When Pb(SCN)Cl [Pnma, orthorhombic] is calculated with r2SCAN meta-GGA, the ε<sub>inf</sub> is 4.90, the minimum optical phonon frequency at q = 0 is 24 cm-1 and the maximum zone-center phonon frequency with LO-TO splitting is 2130 cm-1. We ran r2SCAN meta-GGA on CuPSe [Cmc2<sub>1</sub>, orthorhombic] and found that its ε<sub>inf</sub> is 13.29, its minimum optical phonon frequency at q = 0 is 62 cm-1, its maximum zone-center phonon frequency with LO-TO splitting is 456 cm-1 and its reciprocal effective permittivity for polarons (1/ε∞ − 1/ε0) is 0.0054.